Computed values

[DFT-PBEsol] trigonal BeCdSSe (space group No. 156): calculated smallest direct gap = 0.991 eV
[r²SCAN, of the electrons alone, at long wavelengths] orthorhombic Sc2ZrO5 (space group No. 63): refractive index (RI) = 1.991, linear birefringence = 0.047
[DFT-r2SCAN] Si: the Si(001) surface with 1 C, 1 Si, 1 Sn and 2 H added, structure 854b0e: E − E_initial = -2.60 eV
[DFT-r2SCAN] orthorhombic LiOsWO6 (space group No. 60): magnetization M = 0.00 μ_B/atom
[HSE06+D3] monoclinic Nb4O5I8 (space group No. 5): formation energy = -1.42 eV/atom
[r²SCAN+rVV10] monoclinic Rb2PdSe3S3 (space group No. 6): mean atomic volume = 27.3 A^3/atom
[DFT (HSE06)] cubic MgCoFe4O8 (space group No. 216), start: HSE06: HSE06 generalized Kohn–Sham gap underlying the G₀W₀ calculation = 1.86 eV
[DFT-PBEsol] Al4SbP3 (space group P-43m): mean atomic volume = 22.4 A^3/atom